- MgTiCdGa [Pmmm], -0.5% biaxial strain in the (010) plane: MACE-MPA-0 (machine-learned potential) energy relative to the unstrained cell 0.378 meV/atom, mean in-plane stress, positive in tension -0.684 GPa
- CrAlF6 [R-3], (11-20) surface, 9.9 Å film: HSE06 magnetic moment 0.38 μB per atom